Simulation summary

- Sr3CaCo2O6 (strontium calcium cobalt oxide) [Cm]: r2SCAN magnetic moment 0.00 μB/formula unit
- Y-Mg-Sn compound Y2MgSn2 [P4/mbm]: PBE magnetic moment 0.00 μB/formula unit
- ZnHgGeS4 [I-4]: PBEsol magnetic moment 0.00 μB/formula unit
- ScTiN2 (scandium titanium nitride) [R-3m]: PBE magnetic moment 0.00 μB/formula unit
- CsRb4F5 (cesium rubidium fluoride) [P4/m]: r2SCAN+rVV10 magnetic moment 0.00 μB/formula unit
- GdLaO3 (gadolinium lanthanum oxide) [P63/mmc]: HSE06 (remark: another spin order may be lower) magnetic moment 7.0 μB/formula unit
- SnCrLaCaO6 [Pc]: r2SCAN+U magnetic moment 3.0 μB/formula unit
- Ga2Co2RhIrHf2 [P-4m2]: BEEF-vdW (remark: another spin order may be lower) magnetic moment 2.00 μB/formula unit
- Cs2GeCl2F2 [Fmm2]: r2SCAN+rVV10 magnetic moment 0.00 μB/formula unit
- SrH2O [P21/m]: HSE06 magnetic moment 0.00 μB/formula unit
- Mn2FeTaO6 (manganese iron tantalum oxide) [R-3]: r2SCAN magnetic moment 0.00 μB/formula unit
- Ga2Al3O8 (gallium aluminum oxide) [C2/m]: r2SCAN magnetic moment 1.00 μB/formula unit